Simulation summary

Q: What does r2SCAN give for Ti2CrB2 [P4/mbm]?
A: The Drude plasma frequency is 2.74 eV, the rms band velocity at the Fermi level is 2.74 ×10⁵ m/s, the resistivity–mean free path product (ρλ) is 19.6 ×10⁻¹⁶ Ω m², the minimum plasma frequency is 2.50 eV, the Drude plasma energy (maximum over directions) is 2.85 eV and the resistivity–mean free path product along the best axis is 17.4 ×10⁻¹⁶ Ω m².

Task: estimate the r2SCAN result for Zn9Ga2Al [P4/mmm].
Answer: Drude plasma frequency 10.58 eV, rms band velocity at the Fermi level 15.2 ×10⁵ m/s, resistivity–mean free path product (ρλ) 6.88 ×10⁻¹⁶ Ω m², minimum plasma frequency 10.04 eV, Drude plasma energy (maximum over directions) 10.84 eV and resistivity–mean free path product along the best axis 6.58 ×10⁻¹⁶ Ω m²